Simulation summary

SmF3 [Pnma] was studied in GW (G0W0@r2SCAN) (remark: 4f levels left out), where its theoretical minimum direct band gap equals 12.13 eV, its quasiparticle weight at the valence band maximum equals 0.80 and its Z factor at the conduction band edge equals 0.88.